hexagonal Nb3CN2 (space group P-6m2), O atom occupying a N lattice site (site 2 of 3), 1 of 16 replaced by r²SCAN → lattice constant a 2.985 Å, lattice constant c 17.23 Å, mean distance from the doped site to its 6 nearest neighbours 2.274 Å, change in volume per atom 0.098 %
cubic Nb3Ir (space group Pm-3n), Pt atom occupying an Ir lattice site, dopant: Pt, 12.5% by r²SCAN → lattice constant a 5.152 Å, mean distance from the doped site to its 12 nearest neighbours 2.898 Å, change in volume per atom 0.199 %
CdI2-type vanadium(II) chloride (space group P-3m1) by B3LYP (remark: it relaxed far from the starting structure) → lattice constant a 3.686 Å, lattice constant c 9.674 Å [experiment: a = 3.601, c = 5.835 Å (CdI2 type)]
tetragonal YGaO2Se (space group P4mm) by r²SCAN → lattice constant a 3.764 Å, lattice constant c 5.771 Å, density 5.476 g/cm³, mean distance to the nearest neighbour 2.124 Å, mean distance from Y to its 4 nearest neighbours 2.265 Å
tetragonal Mg6InSn (space group P4/mmm) by r²SCAN → lattice constant a 4.450 Å, lattice constant c 8.957 Å, density 3.552 g/cm³, mean distance to the nearest neighbour 3.146 Å
cubic zinc telluride by r²SCAN → lattice constant a 6.124 Å [experiment: a = 6.088 Å]
trigonal Mg5ZnO6 (space group P-3m1), ε_biax = +0.75% in the (0001) plane by r²SCAN → lattice constant a 2.999 Å, lattice constant c 14.53 Å, density 4.150 g/cm³, mean distance to the nearest neighbour 2.108 Å, shortest distance from Zn to its first shell of neighbours 2.140 Å, longest distance from Zn to its first shell of neighbours 2.140 Å
B1 zirconium nitride by r²SCAN → lattice constant a 4.586 Å, density 7.247 g/cm³, mean distance to the nearest neighbour 2.293 Å, shortest distance from Zr to its first shell of neighbours 2.293 Å, longest distance from Zr to its first shell of neighbours 2.293 Å [experiment: a = 4.56 Å (NaCl type), density 7.09 g/cm³ (fcc)]